At the DFT (r2SCAN) level, tetragonal Nb3PdAu (#107) shows a states at Fermi level with spin-orbit coupling of 0.53 per eV per atom.
At the HSE06 + SOC level, holes in CsSb(PO4)2 (P-3) shows a Seebeck coefficient at 600 K (doping 1e+18 per cm³) of 811 μV/K, a Seebeck coefficient at 600 K (doping 1e+19 per cm³) of 613 μV/K, a Seebeck coefficient at 600 K (doping 1e+20 per cm³) of 414 μV/K and a Seebeck coefficient at 600 K (doping 1e+21 per cm³) of 218 μV/K.